Calculated properties

DFT-r2SCAN predicts that rhombohedral Ga4RhNi2Ca in R-3m has a width of hyperbolic range of 0.00 eV and a mean interband ε2 from 800 to 2500 nm of 30. DFT-r2SCAN predicts that orthorhombic Sc3Ge7 in Cmmm has a width of hyperbolic range of 0.00 eV and a mean interband ε2 from 800 to 2500 nm of 55. DFT-r2SCAN predicts that tetragonal Pd2LaGe2 in P4/nmm has a width of hyperbolic range of 0.00 eV and a mean interband ε2 from 800 to 2500 nm of 34. r2SCAN+rVV10 predicts that CaBi2Sb in P4/mmm has a width of hyperbolic range of 0.00 eV and a mean interband ε2 from 800 to 2500 nm of 51. DFT-r2SCAN predicts that tetragonal ScSrB12 in P4/mmm has a width of hyperbolic range of 0.47 eV and a mean interband ε2 from 800 to 2500 nm of 3.3. DFT-r2SCAN predicts that hexagonal Ti4C2BiSb in P-6m2 has a width of hyperbolic range of 0.00 eV and a mean interband ε2 from 800 to 2500 nm of 33. r2SCAN+rVV10 predicts that BaRhBiAs in P4/nmm has a width of hyperbolic range of 0.67 eV and a mean interband ε2 from 800 to 2500 nm of 14. DFT-r2SCAN predicts that Mg4Ag2Zn3 in P-3m1 has a width of hyperbolic range of 0.00 eV and a mean interband ε2 from 800 to 2500 nm of 45. DFT-r2SCAN predicts that tetragonal In8AgY2 in P4/mmm has a width of hyperbolic range of 0.00 eV and a mean interband ε2 from 800 to 2500 nm of 52. DFT-r2SCAN predicts that orthorhombic GaY2S in Cmcm has a width of hyperbolic range of 0.00 eV and a mean interband ε2 from 800 to 2500 nm of 26. DFT-r2SCAN gives Sc2MgAl9 in P4/mmm a width of hyperbolic range of 0.00 eV and a mean interband ε2 from 800 to 2500 nm of 38. DFT-r2SCAN predicts that tetragonal Al4Zn3Sr2Ge in P-4m2 has a width of hyperbolic range of 0.00 eV and a mean interband ε2 from 800 to 2500 nm of 33.